compound & symmetry & method & result \\
\hline
SnW$_{2}$O$_{8}$ & Cmmm, #65 & CHGNet 0.3.0 (machine-learned potential) & cell volume V (22 atoms) 268.6 Å³ \\
Au$_{4}$Si & I$\bar{4}$2m, #121 & vdW-DF3-opt1 & cell volume V (10 atoms) 179.0 Å³ \\
TaTiSi & I4/mmm, #139 & DFT (r2SCAN) & cell volume V 186.5 Å³; number of formula units Z 4 \\
orthorhombic magnesium silicon nitride & - & r2SCAN+rVV10 & cell volume V 169.0 Å³; number of atoms in the cell 16 \\
La$_{2}$TiVO$_{6}$ & P2$_{1}$/c, #14 & r2SCAN+U & cell volume V 248.6 Å³; number of formula units Z 2 \\
TiWCu & P4/nmm & AM05 & cell volume V (6 atoms) 85.95 Å³ \\
Ge$_{11}$Sn & P3m1, #156 & DFT (LDA) & cell volume V 278.6 Å³; number of formula units Z 1 \\
Au$_{2}$Al$_{2}$SeTe$_{3}$ & C2, #5 & DFT-PBEsol & cell volume V 448.1 Å³; number of atoms in the cell 16 \\